At the GGA-PBEsol level, a thin film exposing the (10-10) face of Ir2MgSn2 (about 12 Å thick (on the ordered crystal's own axes), with Pt for the outermost Ir) shows a mean distance to the nearest neighbour of 2.654 Å, a height between the outermost atoms of 10.35 Å and a distance from a replaced site to the nearest atom of the rest of the film of 2.598 Å.
At the r²SCAN level, the IrSi2Y2(100) surface (space group P4/mbm) (12.9 Å film) shows a mean distance to the nearest neighbour of 2.655 Å, a distance between the film's outermost nuclei of 12.01 Å and a shortest distance between two atoms of 2.451 Å.
At the r²SCAN level, AuCd-type NbPt (+1.8% shear strain between [010] and [001]) shows a mean distance to the nearest neighbour of 2.787 Å, a shortest distance from Pt to its first shell of neighbours of 2.787 Å and a longest distance from Pt to its first shell of neighbours of 2.932 Å.
According to r²SCAN, Cu4W (space group I4/m) (on the lattice of WNi4) has a mean distance to the nearest neighbour of 2.491 Å and a mean distance from the Cu site to its 12 nearest neighbours of 2.521 Å.
According to HSE, CdZn2STe2 (space group C222) (+2% biaxial strain in the (001) plane, other dimensions held) has a mean distance to the nearest neighbour of 2.642 Å, a shortest distance from Zn to its first shell of neighbours of 2.529 Å and a longest distance from Zn to its first shell of neighbours of 2.711 Å.
At the r²SCAN level, hexagonal GeO2 (+6.75% shear strain between [1-100] and [11-20]) shows a mean distance to the nearest neighbour of 1.743 Å, a shortest distance from Ge to its first shell of neighbours of 1.740 Å and a longest distance from Ge to its first shell of neighbours of 1.751 Å.
According to r²SCAN, ordered SnS0.75Te0.25 (space group Cmmm) (on the lattice of Pb4S3Te) has a mean distance to the nearest neighbour of 3.012 Å and a mean distance from the Sn site to its 6 nearest neighbours of 3.063 Å.
According to r²SCAN, CaPt2Ti2 (space group I4/mmm) (on the lattice of CaZr2Pt2) has a mean distance to the nearest neighbour of 2.828 Å and a mean distance from the Ti site to its 4 nearest neighbours of 2.651 Å.
At the HSE level, the BeNaP(11-20) surface (space group P6_3/mmc) (3.7 Å film) shows a mean distance to the nearest neighbour of 2.244 Å, a distance between the film's outermost nuclei of 3.351 Å and a shortest distance between two atoms of 1.989 Å.
At the r²SCAN level, BaCa (space group Cmmm) (on the lattice of BaSr) shows a mean distance to the nearest neighbour of 4.268 Å and a mean distance from the Ca site to its 8 nearest neighbours of 4.270 Å.
At the r²SCAN level, the AgPt2Zn2(101) surface (space group P4/mbm) (10.5 Å film) shows a mean distance to the nearest neighbour of 2.571 Å, a distance between the film's outermost nuclei of 9.748 Å and a shortest distance between two atoms of 2.468 Å.
At the r²SCAN level, Sc2B2O4SeS (space group Cm) (on the lattice of Y2B2O4SeS) shows a mean distance to the nearest neighbour of 1.765 Å and a mean distance from the Sc site to its first shell of neighbours of 2.612 Å.
At the HSE level, O6SnTiZn2 (space group R3) (on the lattice of Zn2HfSnO6) shows a mean distance to the nearest neighbour of 1.965 Å and a mean distance from the Ti site to its 6 nearest neighbours of 2.005 Å.
According to r²SCAN, the MgSb2Zr(10-10) surface (space group P-3m1) (10.6 Å film) has a mean distance to the nearest neighbour of 2.892 Å, a distance between the film's outermost nuclei of 9.596 Å and a shortest distance between two atoms of 2.824 Å.
At the r²SCAN level, Ru4Si6Y (space group I-42m) (-4.5% uniaxial strain along [110], other dimensions held) shows a mean distance to the nearest neighbour of 2.349 Å, a shortest distance from Y to its first shell of neighbours of 2.922 Å and a longest distance from Y to its first shell of neighbours of 3.343 Å.
At the r²SCAN level, FeNbV (space group Imma) (+2.4% biaxial strain in the (010) plane, other dimensions held) (remark: doubtful) shows a mean distance to the nearest neighbour of 2.591 Å, a shortest distance from Nb to its first shell of neighbours of 2.843 Å and a longest distance from Nb to its first shell of neighbours of 3.060 Å.